Computed values

- BaMg2Pt2 [I4/mmm, No. 139]: DFT (r2SCAN) colour CIELAB (L*) 74, colour CIELAB (a*) -1, colour CIELAB (b*) 1, colour CIELAB (C*) 1
- TbCoSi3 [I4mm], holes: r²SCAN + SOC (remark: The undoped crystal's own electrons and holes change the coefficient by 10 μV/K or more up to 10²¹ per cm³ at 300 K, up to 10²¹ at 600 K and up to 10²¹ at 900 K, and the second set's often at heavier doping and lower temperature too. Those values, of which some even have their sign reversed, hang on the overlap, and on giving electrons and holes the same relaxation time) Seebeck coefficient at 300 K (doping 1e+18 per cm³) 1 μV/K, Seebeck coefficient at 300 K (doping 1e+19 per cm³) 1 μV/K, Seebeck coefficient at 300 K (doping 1e+20 per cm³) 1 μV/K, Seebeck coefficient at 300 K (doping 1e+21 per cm³) 2 μV/K
- Lu2SiO5 [P21/c]: DFT (r2SCAN) highest polar longitudinal frequency 1052 cm-1
- ordered SiSe0.5S1.5 [P-3m1, No. 164]: r²SCAN+D3(BJ) mean electron effective mass 0.39 electron masses
- YSc2AuN [P4/mmm, No. 123]: DFT (r2SCAN) magnetisation 0.12 T, spin polarisation at Fermi level -6 %
- La4Si2O7S3 [I41/amd, No. 141], P dopant on a Si site (PSi), under the most favorable growth conditions for the defect: r²SCAN with HSE06 band edges (remark: further charges may be stable) formation energy with Fermi level in mid gap 0.62 eV
- caesium trifluoromethoxide [P21/c, No. 14]: SevenNet-0 (machine-learned potential) formation energy -2.02 eV per atom
- CsLi2CeCl6 [R-3]: r²SCAN+U magnetisation 0.036 T
- V3C2N [Immm], +1.5% biaxial strain in the (001) plane, other dimensions held: MACE-MPA-0 (machine-learned potential) lowest optical phonon at the zone centre (negative if imaginary) 50.91 cm⁻¹
- Sc5Al2Sn [I4/mcm]: DFT (r2SCAN) absorption of a small sphere in water (400 to 700 nm) 21 μm²/μm³, absorption of a small sphere in water (700 to 1350 nm) 6.2 μm²/μm³
- ordered Mg0.2Zn0.8O [P3m1, No. 156], Cl dopant on an O site (ClO), 1b site (1/3, 2/3, 0.82), under the growth conditions most favorable for the defect: r²SCAN with HSE06 band edges (remark: further charges may be stable) formation energy with Fermi level at valence band top (charge +1) -1.66 eV
- rubidium hexabromostannate(IV) [I4/m, No. 87]: r²SCAN+rVV10 calculated band gap 1.61 eV